La2CeAu2Zn2Si4 in No. 71 | DFT-r2SCAN | nearest-neighbour spacing d(Si–Si): 2.37 Å | NN Au–Si separation: 2.46 Å | NN Zn–Si separation: 2.55 Å | NN Ce–Au separation: 3.21 Å | NN La–Si separation: 3.24 Å
Ni2PtNpO8 in No. 65 | r²SCAN+U | NN Pt–O separation: 1.92 Å | NN Ni–O separation: 1.98 Å | NN Np–O separation: 1.98 Å